When sulvanite-type Cu3TaSe4 (space group P-43m) is calculated with r2SCAN, the vibrational contribution to the entropy at 50 K is 39.2 J/(mol K), the vibrational contribution to the entropy at 100 K is 109.6 J/(mol K), the vibrational contribution to the entropy at 200 K is 220.0 J/(mol K), the vibrational contribution to the entropy at 298 K is 293.6 J/(mol K), the vibrational contribution to the entropy at 600 K is 429.6 J/(mol K) and the vibrational contribution to the entropy at 1000 K is 530.4 J/(mol K).
When Ca3Co4Sn13 (space group Pm-3n) is calculated with r2SCAN, the vibrational contribution to the entropy at 50 K is 130 J/(mol K), the vibrational contribution to the entropy at 100 K is 338 J/(mol K), the vibrational contribution to the entropy at 200 K is 632 J/(mol K), the vibrational contribution to the entropy at 298 K is 820 J/(mol K), the vibrational contribution to the entropy at 600 K is 1162 J/(mol K) and the vibrational contribution to the entropy at 1000 K is 1416 J/(mol K).